Computed values

compound  space group  method  result
Cr30P19U2  P-6, #174  r2SCAN  volume of the conventional unit cell (51 atoms) 667.6 Å³; volume per atom 13.09 Å³
ordered InTe0.5S0.5  Fmmm, #69  PBE  volume of the conventional unit cell 995.9 Å³; number of atoms in the cell 32
CuMg7O32Sc16  P-43m, #215  r²SCAN0  volume of the conventional unit cell (56 atoms) 660.2 Å³; volume per atom 11.79 Å³
Sn5Y  Pmmn, #59  r2SCAN  volume of the conventional unit cell (Z = 2) 316.6 Å³
C20H12I2N4O4  Cc, #9  r²SCAN+D3(BJ)  volume of the conventional unit cell (Z = 4) 1939 Å³
CdHgO2  Cm, #8  r2SCAN  volume of the conventional unit cell 636.0 Å³; number of formula units Z 10
rock-salt aluminium arsenide  -  rSCAN  volume of the conventional unit cell 145.4 Å³; number of formula units Z 4
LaO2PrTe  I4mm, #107  r2SCAN  volume of the conventional unit cell 221.9 Å³; number of formula units Z 2